First-principles data

Within PBEsol, intermetallic Nb₂CrMn (Fm3̄m, cubic) (remark: without LO-TO splitting) is found to have a highest zone-center phonon frequency of 269 cm-1.
scandium zirconium nitride (Sc₂ZrN₃) (I4/mmm, tetragonal) was studied in SevenNet-l3i5 (machine-learned potential) (remark: without LO-TO splitting), where its highest zone-center phonon frequency equals 556 cm-1.
lead phosphide (PbP) (C2/m, monoclinic) was studied in r²SCAN+rVV10 (remark: without LO-TO splitting), where its highest zone-center phonon frequency equals 466 cm-1.
BAl₃N₃P (Amm2, orthorhombic) was studied in r2SCAN (remark: without LO-TO splitting), where its highest zone-center phonon frequency equals 813 cm-1.